At the r²SCAN+rVV10 level, In(SeH)Se (space group Pc) shows a unit cell volume (Z = 2) of 194.3 Å³.
At the r2SCAN meta-GGA level, In2Ga3AlP6 (space group Pmm2) shows a cell volume V (12 atoms) of 264.4 Å³.
At the r2SCAN meta-GGA level, CaLa3Rh8 (space group R3m) shows a unit cell volume (hexagonal axes, 36 atoms) of 664.2 Å³.
According to DFT (PBEsol), InAl4Sb5 (space group I-4m2) has a unit cell volume of 603.8 Å³ and a number of formula units Z of 2.
At the r2SCAN meta-GGA level, WPt3 (space group P63/mmc) shows a unit-cell volume of 122.6 Å³, a number of atoms in the cell of 8 and a volume per atom of 15.33 Å³.
According to r²SCAN+rVV10, BaY4Te6 (space group Cmcm) has a cell volume V (Z = 4) of 1437 Å³.
According to r²SCAN+D4, HgF (space group I4/mmm) has a cell volume V of 145.3 Å³ and a number of atoms in the cell of 8.
At the HSE06 hybrid DFT level, Ba2Ta2O7 (space group Cmcm) shows a conventional cell volume of 653.4 Å³ and a number of atoms in the cell of 44.
According to r2SCAN meta-GGA, DyPtGa2 (space group Cmcm) has a unit cell volume (Z = 4) of 291.0 Å³ and a volume per atom of 18.19 Å³.
At the MACE-MPA-0 (machine-learned potential) level, Pb2FeSnO6 (space group P4/mmm) shows a volume of the conventional unit cell of 133.9 Å³ and a number of formula units Z of 1.
At the HSE06+D3 level, MgGeO2(OH)2 (space group P21) shows a conventional cell volume (16 atoms) of 123.2 Å³.
According to SevenNet-0 (machine-learned potential), spinel CuTiCrS4 (space group Imma) has a unit-cell volume of 494.3 Å³ and a number of formula units Z of 4.
According to TM, TiW (space group Pm-3m) has a unit-cell volume of 31.58 Å³, a number of atoms in the cell of 2 and a volume per atom of 15.79 Å³.
At the r²SCANh level, Cu8Ga7AlO16 (space group C2/m) shows a conventional cell volume of 684.2 Å³ and a number of atoms in the cell of 64.
According to AM05, CdY3C (space group Pm-3m) has a unit cell volume (Z = 1) of 115.6 Å³.
At the BEEF-vdW level, PtBiSe (space group Pmn2_1) shows a conventional cell volume (Z = 2) of 150.4 Å³.
At the PET-OMAD-S (machine-learned potential) level, HfFeGa5 (space group P4/mmm) shows a cell volume V of 108.9 Å³ and a number of atoms in the cell of 7.
According to r²SCAN+rVV10, Ge2SiH (space group P-3) has a unit-cell volume (24 atoms) of 434.4 Å³.
According to r²SCAN+rVV10, cuprostibite (Cu2Sb) has a cell volume of 95.40 Å³ and a number of atoms in the cell of 6.
According to DFT (PBE), Cs2IBr (space group P4/mmm) has a unit cell volume of 175.7 Å³ and a number of formula units Z of 1.
According to PET-OMAD-S (machine-learned potential), Ba2NCl (space group R-3m) has a conventional cell volume (hexagonal axes, 12 atoms) of 324.0 Å³.
According to DFT (PBEsol), FeNiCu2 (space group P4mm) has a cell volume V (4 atoms) of 44.59 Å³ and a volume per atom of 11.15 Å³.
According to HSE06 hybrid DFT, BaPdTe (space group Fdd2) has a unit-cell volume of 706.7 Å³ and a number of formula units Z of 8.
At the HSE06 hybrid DFT level, FeN2 (space group Pnnm) shows a unit-cell volume (6 atoms) of 44.59 Å³ and a volume per atom of 7.431 Å³.
According to r2SCAN meta-GGA, La2SnTe (space group C2/c) has a cell volume of 1135 Å³, a number of formula units Z of 8 and a volume per atom of 35.47 Å³.
According to r2SCAN meta-GGA, Sc3Sn7 (space group Cmmm) has a unit cell volume (Z = 2) of 474.8 Å³.
At the r2SCAN meta-GGA level, Ag3Al (space group Pm-3m) shows a conventional cell volume of 66.60 Å³ and a number of atoms in the cell of 4.
At the r²SCANh level, AgIO3 (space group Pca21) shows a volume of the unit cell (Z = 8) of 626.4 Å³ and a volume per atom of 15.66 Å³.
According to PET-OMAD-S+D3(BJ) (machine-learned potential), LaYO3 (space group P3m1) has a volume of the conventional unit cell (5 atoms) of 72.67 Å³.
At the r²SCAN+rVV10 level, Os3Si (space group Fm-3m) shows a unit cell volume of 219.6 Å³, a number of formula units Z of 4 and a volume per atom of 13.73 Å³.
At the DFT-LDA level, Rb2FCl (space group R-3m) shows a conventional cell volume (hexagonal axes) of 307.7 Å³, a number of atoms in the cell of 12 and a volume per atom of 25.64 Å³.
According to DFT (PBEsol), Sr (space group Fm-3m) has a cell volume V (4 atoms) of 207.3 Å³.